Calculated properties

We ran PBE0 on Y on Hf's site next to interstitial Li in monoclinic HfO2 in P21/c (remark: some electrons of Y_Hf–Li_i(-2) may be the host's own; some electrons of Li_i(-1) may be the host's own) and found that its association energy (positive means attraction) for (Y_Hf–Li_i)′′ formed from Y_Hf′ + Li_i′ is -0.07 eV.
When a complex of an indium vacancy and aluminum on the zinc site in InGaZnO4 in P2/m, No. 10 (ordered alloy structure) is calculated with HSE06 (remark: Al_Zn–v_In can rearrange into a lower defect), the association energy (positive means attraction) for EF at midgap is 0.94 eV and the association energy (positive means attraction) for EF at the CBM is 0.94 eV.
When a complex of silicon on the zirconium site and niobium on the zirconium site in monoclinic ZrO2 is calculated with HSE06, the association energy (positive means attraction) for (Nb_Zr–Si_Zr)^•• formed from Nb_Zr^• + Si_Zr^• is 0.15 eV, the association energy (positive means attraction) for (Nb_Zr–Si_Zr)^• formed from Nb_Zr^• + Si_Zr^× is 0.31 eV, the association energy (positive means attraction) for (Nb_Zr–Si_Zr)^× formed from Nb_Zr^× + Si_Zr^× is 0.04 eV and the association energy (positive means attraction) for (Nb_Zr–Si_Zr)′ formed from Nb_Zr′ + Si_Zr^× is 0.05 eV.
We ran r²SCAN on a complex of lithium in an interstitial position and hafnium on the silicon site in alpha-quartz SiO2 in P3221, No. 154 and found that its association energy (positive means attraction) for (Hf_Si–Li_i)^• formed from Hf_Si^× + Li_i^• is 0.10 eV.
When a complex of a silicon vacancy and carbon on the silicon site in β-Si3N4 is calculated with PBE0 (remark: C_Si–v_Si(-4) may not be converged; C_Si–v_Si can rearrange into a lower defect; v_Si(-4) may not be converged; v_Si can rearrange into a lower defect), the association energy (positive means attraction) for (C_Si–V_Si)′′′′ formed from C_Si^× + V_Si′′′′ is 0.96 eV.
We ran HSE06 on a complex of interstitial oxygen and germanium on the lanthanum site in hexagonal La2O3 in P-3m1, No. 164 (remark: the host may rearrange around O_i(+2)) and found that its association energy (positive means attraction) for Fermi level at the host's own trapped hole's level is -0.04 eV.
We ran HSE06 on a complex of a nitrogen vacancy and oxygen on the nitrogen site in wurtzite AlN in P63mc, No. 186 and found that its association energy (positive means attraction) for EF at midgap is -0.53 eV, its association energy (positive means attraction) for EF at the CBM is 1.30 eV and its association energy (positive means attraction) for neutral pair from neutral constituents is 1.62 eV.
When a zinc divacancy in wurtzite ZnO in P63mc, No. 186 is calculated with PBE0, the association energy (positive means attraction) for (V_Zn–V_Zn)′′′ formed from V_Zn′′ + V_Zn′ is -0.04 eV.
When a complex of germanium on the gallium site and calcium on the gallium site in alpha-GaN is calculated with HSE06, the association energy (positive means attraction) for (Ca_Ga–Ge_Ga)^• formed from Ca_Ga^× + Ge_Ga^• is 0.23 eV and the association energy (positive means attraction) for (Ca_Ga–Ge_Ga)^× formed from Ca_Ga′ + Ge_Ga^• is 0.55 eV.
We ran r²SCAN on a complex of nitrogen on the oxygen site and calcium on the aluminum site in α-Al2O3 in R-3c, No. 167 (remark: Ca_Al–N_O(+4) can rearrange into a lower defect; Ca_Al–N_O(+4) may not be converged; the host may rearrange around Ca_Al–N_O(+4)) and found that its association energy (positive means attraction) for (Ca_Al–N_O)^•••• formed from Ca_Al^• + N_O^••• is 1.74 eV.
When a complex of strontium on the hafnium site and gallium on the hafnium site in HfZrO4 in Pc, No. 7 (ordered alloy structure) is calculated with HSE06, the association energy (positive means attraction) for (Ga_Hf–Sr_Hf)′′′ formed from Ga_Hf′ + Sr_Hf′′ is 0.06 eV.
When a complex of sulfur on the oxygen site and hafnium on the gallium site in monoclinic Ga2O3 is calculated with PBE0, the association energy (positive means attraction) for (Hf_Ga–S_O)^••• formed from Hf_Ga^• + S_O^•• is -1.07 eV and the association energy (positive means attraction) for (Hf_Ga–S_O)^• formed from Hf_Ga^• + S_O^× is -0.56 eV.